[r2SCAN+U] Ba2Fe3HP6O22 (space group No. 2): V_zz at the Ba nucleus = 8.85 ×10²¹ V/m², EFG asymmetry (Ba) = 0.49, Ba NQCC (absolute value) = 50.5 MHz, highest Ba NQR frequency = 26.3 MHz, V_zz at the H nucleus = -0.57 ×10²¹ V/m², EFG asymmetry (H) = 0.92
[r2SCAN+rVV10 shifted to the HSE06 gap] Ba2AlPaS6 (space group No. 225): coefficient of direct absorption for 589 nm light = 0.00 per μm, ideal solar conversion efficiency of a 0.5 micron thick PV cell without phonon-assisted absorption = 4.5 %
[DFT-r2SCAN] NaZr2NS2 (space group P-3m1): formation energy from the elements = -1.80 eV/atom
[r2SCAN+U] Sr2La3CoFe4O15 (space group No. 160): electronic density of states at the Fermi level N(E_F) = 0.042 per eV per atom
[DFT-r2SCAN] Sc6IrSb2 (space group No. 189): ε′(633 nm) = 0.61, imaginary part of the dielectric function at 633 nm = 11
[DFT-r2SCAN] NbCuGe (space group No. 139): optical absorption per unit volume of a small spherical particle in water between 400 and 700 nm = 13 μm²/μm³, optical absorption per unit volume of a small spherical particle in water between 700 and 1350 nm = 4.8 μm²/μm³
[r2SCAN+rVV10] Na2TlPbCl6 (space group No. 146): net magnetic moment μ = 0.00 Bohr magnetons per atom
[r2SCAN+rVV10] K2AgYbCl6 (space group No. 166): VB1–VB2 splitting in the spin channel of the VBM = 0.00 eV
[DFT-r2SCAN] B1 magnesia, nitrogen–aluminum complex (NO–AlMg): binding energy (positive if bound) for Al_Mg• + N_O• → (Al_Mg–N_O)•• = -0.29 eV, binding energy (positive if bound) for Al_Mg• + N_O× → (Al_Mg–N_O)• = 0.22 eV, binding energy (positive if bound) for Al_Mg• + N_O′ → (Al_Mg–N_O)× = 0.90 eV
[DFT-r2SCAN] V2Ru5Ir (space group No. 38): mean-field transition temperature T_MF = 269 K
[RPA+ on HSE06's orbitals] gallium(III) oxide, vacancy-mediated oxygen self-diffusion, β-phase, q = +2 (remark: not checked against measurements): migration energy for a next-nearest-neighbour jump of 2.65 Å = 1.80 eV
[r2SCAN+rVV10] LiUI6 (space group No. 5): hole effective mass along [010] = 0.72 m₀, effective mass of holes at an angle of 10° to [101] = 1.1 m₀, effective mass of holes at an angle of 9° to [10−1] = 7.8 m₀